Calculated properties

formula	space group	method	r2SCAN contrast between electron and hole directions
InGaTe2	P63mc	derived from a calculation of effective masses (r2SCAN on HSE06+D3's structure, without spin-orbit coupling)	9.3